formula  symmetry  system  functional  remark  result
Ni2IrTe6  P-31m  -  r2SCAN+rVV10  -  E_form -0.28 eV per atom
monoclinic BaTc(PO4)2  C2/m  -  DFT-r2SCAN  -  size of the Tc NMR quadrupolar coupling CQ 14.5 MHz; max. NQR freq. (Tc) 2.42 MHz; main component Vzz of the EFG tensor at P -2.70 ×10²¹ V/m²; P quadrupolar asymmetry parameter ηQ 0.06
monoclinic Rb2KUCl6  C2/m  -  r2SCAN+U shifted to the HSE06 gap  -  absorption threshold for vertical transitions at α = 1 μm⁻¹ 3.18 eV; calculated blueshift of the absorption onset from the bandgap 0.35 eV; absorption threshold for vertical transitions at α = 10 μm⁻¹ 3.37 eV; direct contribution to the absorption coefficient at 589 nm 0.00 per μm; ideal solar conversion efficiency of a 0.5 micron thick PV cell without phonon-assisted absorption 2.3 %
bixbyite In2O3  Ia-3  Si–Sn defect pair (Si_{In}–Sn_{In})  DFT-HSE06  -  association energy for Fermi level at the host's own trapped hole's level (positive means attraction) -0.26 eV; association energy for EF = Ev + Eg/2 (positive means attraction) -0.26 eV; association energy for n-type limit, EF = Ec (positive means attraction) -0.26 eV; association energy for neutral pair from neutral constituents (positive means attraction) -0.26 eV
pyrochlore Y2Hf2O7  Fd-3m  -  DFT-r2SCAN  -  highest polar longitudinal optical phonon frequency 689 cm⁻¹
orthorhombic MgY2Rh2  Immm  -  r2SCAN+SOC  -  calculated band gap Eg 0.00 eV
monoclinic Y3Au4Ga7  C2/m  -  DFT-r2SCAN  -  unscreened Drude plasma frequency ħω_p 3.89 eV; minimum principal-axis bare plasma energy ħω_p,min 2.99 eV; lowest plasmon energy 14.20 eV; plasmonic FOM (−Re ε/Im ε) at 633 nm 0.47; total solar absorptance of an opaque surface 35 %; visible light transmittance of a 10 nm film 22 %
glassy Y40O60 (at.%)  -  C interstitial defect (C_{i}), site-averaged, EF at VBM, referenced to graphite  DFT-r2SCAN  the same calculation in HSE06 failed its lab check; a learned potential made the glass  E_form for charge state -2 9.57 eV; E_form for charge state -3 12.90 eV; E_form for charge state -4 16.03 eV